DFT results

Ag₃As₂InO₈ (space group C2/m); r2SCAN meta-GGA; mean atoms-in-molecules (AIM) charge on Ag: 0.71 e; mean atoms-in-molecules (AIM) charge on In: 2.08 e; mean atoms-in-molecules (AIM) charge on As: 2.80 e; mean atoms-in-molecules (AIM) charge on O: -1.22 e
PtSi(100)/Ba₂SnO₄(001); r2SCAN+rVV10; shortest distance across the interface: 1.68 Å; interface dipole: 4.19 eV
Sc2Mo (space group P4/nmm); DFT (PBEsol); modulus of rigidity: 41 GPa; Young's modulus E: 106 GPa
Bi4CdSe7 (space group P-3m1); r2SCAN+rVV10; bulk modulus B0: 37 GPa
Ga₅Ir₂Y (space group Immm); r2SCAN meta-GGA; orbital-resolved DOS at EF for Y 4d (eV⁻¹ per Y atom): 0.40; orbital-resolved DOS at EF for Ir 5d (eV⁻¹ per Ir atom): 0.45; orbital-resolved DOS at EF for Ga 4s (eV⁻¹ per Ga atom): 0.035; orbital-resolved DOS at EF for Ga 4p (eV⁻¹ per Ga atom): 0.28
MgGa2Se2Te2 (space group C2), +2% biaxial strain in the (100) plane; r2SCAN meta-GGA; min. optical phonon freq. at Γ (imag. as negative): 62.94 cm-1; average high-frequency dielectric constant: 6.701; orientationally averaged refractive index in the long-wavelength limit: 2.589
FeGaAl (space group I4mm); DFT (PBEsol); cell volume per atom: 13 Å^3/atom
CuFe₂S₃ (space group Pnma), phosphorus-for-sulfur substitution (PS) (next to 2 Cu and 2 Fe), 1 of 12 replaced; MS1 (remark: doubtful: the run may have ended in a false, metastable or unconverged electronic or spin state); density of states within about 0.4 eV of the Fermi energy: 0.640 states/eV per atom
AsCsNa₂ (space group Pmmn); r2SCAN+rVV10; me* (DOS): 0.15 m0; Nc at 300 K: 1.5e+18 cm⁻³; gap to the next-higher conduction band: 0.71 eV; hole effective mass: 1.2 m0; density-of-states mass md* for holes: 2.1 m0; hole effective density of states (Nv) at 300 K: 7.9e+19 cm⁻³
ordered Rb₀.₅Na₃.₅CoO₃ (space group C2/m), (110) slab, top layer a half layer of Rb, then Na, from the bulk band edges; r2SCAN+U; E_vac − E_CBM: 0.7 eV
Ni2RhBi4 (space group C2/m); r2SCAN meta-GGA; Re εr at 633 nm wavelength: -5.2; imaginary part of the dielectric function at 633 nm: 20
GaHf₄Pt (space group I422); PET-OMAD-S (machine-learned potential); C44: 44.96 GPa; ν_VRH: 0.405; longitudinal sound speed in the polycrystalline material: 3.415 km s⁻¹; polycrystalline transverse sound velocity: 1.362 km s⁻¹; Debye temperature (elastic): 171.7 K